DFT results

GGA-PBEsol predicts that GaAl5P6 (Cm) has a unit cell volume of 489.9 Å³ and a number of atoms in the cell of 24. mBEEF predicts that CuGeSb (P2_13, No. 198) has a unit cell volume (Z = 4) of 227.1 Å³.